Calculated properties

HSE06 predicts that Cu substituting for Si (Cu(Si)) in La2Si2O7 glass (site-averaged) (remark: this method missed its lab check; a learned potential made the glass; only 3 of 6 sites gave a value) has a vertical charge transition level above the VBM, charge -1 to 0 of 0.00 eV and an E_CBM − ε_vert(-1→0) of 5.85 eV.
PBEsol gives HfMoB4 (Immm) a N(E) within ~0.2 eV of EF of 0.266 states/eV per atom, a G_VRH of 225.9 GPa, an E_VRH of 537.8 GPa, an intraband plasma frequency ωp (isotropic average) of 6.361 eV, a direction-averaged ρλ of 9.284 10⁻¹⁶ Ω m² and a polycrystalline Poisson's ratio ν (Hill average) of 0.190.
r2SCAN+U predicts that trigonal barium manganese vanadium oxide BaMnV2O8 (P-3) has a ⟨q_Bader⟩(Ba) of 1.69 e, a ⟨q_Bader⟩(Mn) of 2.10 e, a ⟨q_Bader⟩(V) of 2.28 e and a ⟨q_Bader⟩(O) of -1.04 e.
r²SCAN gives CuAlTeS (Cc) (at 600 K) a phonon thermal conductivity of 3.1 W/m·K, an isotope-pure lattice thermal conductivity (LTC) of 3.2 W/m·K, a lattice thermal conductivity at a grain size of 100 nm of 1.7 W/m·K, a lattice contribution to the thermal diffusivity of 1.7 mm²/s, a CV/V of 1.80 MJ/(m³ K) and a heat-capacity-weighted mean anharmonic linewidth relative to frequency (%) of 5.7.
r2SCAN+rVV10 gives rhombohedral ZnSrAsCl (R-3m) a CBM effective mass of 0.15 mₑ.
r2SCAN+rVV10 with HSE06 band edges gives Ge3N4(10-10) on an InP(110) substrate a valence band offset Ev(Ge3N4) − Ev(InP) of -1.52 eV and a conduction band offset Ec(Ge3N4) − Ec(InP) of 0.92 eV.
r2SCAN+rVV10 predicts that rhombohedral potassium indium plutonium bromide KIn2PuBr6 (R3) has a valence-band separation Ev1 − Ev2 within the VBM spin channel of 0.15 eV and an absolute energy difference between the majority- and minority-spin VBMs of 0.66 eV.
r²SCAN predicts that tetragonal Al2Ir2CoTi2Li (P-4m2) has a PDOS(EF) of titanium 3d orbitals per eV per atom of Ti of 1.07, a PDOS(EF) of cobalt 3d orbitals per eV per atom of Co of 0.54, a PDOS(EF) of iridium 5d orbitals per eV per atom of Ir of 0.32 and a PDOS(EF) of aluminum 3p orbitals per eV per atom of Al of 0.46.
DD-RSH-CAM predicts that a Zn antisite on the Ca site (Zn(Ca)) in tetragonal calcium zinc fluoride CaZnF4 (I41/a) has a charge-state transition level (1+/0) referenced to the VBM of 3.52 eV and a charge-state transition level (1+/0) under the CBM of 8.35 eV.
r2SCAN+U+rVV10 predicts that monoclinic iron zirconium iodide Fe2ZrI8 (C2/m) has a size of the spin moment per iron atom with spin-orbit interaction included of 3.55 μB.
r2SCAN shifted to the HSE06 gap gives monoclinic potassium magnesium uranium sulfide K3Mg2US6 (C2/m) a n(0) of 2.12, a high-frequency dielectric constant ε∞ of 4.47, a refractive index at 589 nm of 2.21, an optical anisotropy Δn in the long-wavelength limit of 0.093, a birefringence value (Δn) at λ = 589 nm of 0.122 and a constringence of 16.
r2SCAN+U gives LiTiWO4 (P4122) a calculated optical absorption edge minus bandgap of 0.02 eV, a birefringence value (Δn) at λ = 589 nm of 0.136 and a refractive index at 589 nm of 2.67.
r²SCAN predicts that orthorhombic yttrium aluminum nitride YAl2N3 (Cmc21) has a maximum Pockels coefficient r_max of 1.12 pm/V, a maximum n³r of 12.6 pm/V and a highest n³r normalized by the relative permittivity in the field direction of 0.77 pm/V.
r2SCAN+SOC gives tetragonal barium gold indium germanide BaAuInGe2 (I4mm) a N(E) within ~0.2 eV of EF of 0.347 states/eV per atom.
r²SCAN predicts that trigonal Mg-Rh-Ir compound Mg6Rh2Ir (P-3m1) has a PDOS(EF) of rhodium 4d orbitals per eV per atom of Rh of 0.37 and a PDOS(EF) of iridium 5d orbitals per eV per atom of Ir of 0.29.
r²SCAN gives rhombohedral magnesium palladium tin antimonide Mg2Pd4SnSb (R-3m) a 5s-projected electron count per Sb site in the occupied bands of 1.6, a centroid of the occupied Sb 5s PDOS (EF = 0) of -10.21 eV, a 5p-projected electron count per Sb site in the occupied bands of 3.8 and a centroid of the occupied Sb 5p PDOS (EF = 0) of -4.22 eV.